DFT results

Mg₂BaN₂ [I4/mmm] | r2SCAN meta-GGA | hull distance: 59 meV per atom | cohesive energy of the solid: 3.77 eV per atom | ρ: 4.50 g/cm^3
Li2AgSnF8 [Cmmm] | r2SCAN meta-GGA | hull distance: 53 meV per atom | cohesive energy of the solid: 3.88 eV per atom | ρ: 4.44 g/cm^3 | heat of formation with spin-orbit effects included: -2.520 eV per atom
AlAuS₂ [P6₃/mmc] | r2SCAN meta-GGA | hull distance: 0.0 meV per atom | cohesive energy of the solid: 4.09 eV per atom | ρ: 6.17 g/cm^3 | heat of formation with spin-orbit effects included: -0.846 eV per atom
C₁₈H₁₅ClN₂ [P1̄] | r2SCAN+rVV10 | hull distance: 214 meV per atom | cohesive energy of the solid: 5.15 eV per atom | ρ: 1.38 g/cm^3